Computed values

DFT (r2SCAN) predicts that the (116) surface of calcium palladium arsenide (CaPdAs) (space group I4<sub>1</sub>md) (remark: on the Pd side of (116), next to Ca and Pd) has an energy of H2's fragments side by side in r2SCAN of -0.45 eV.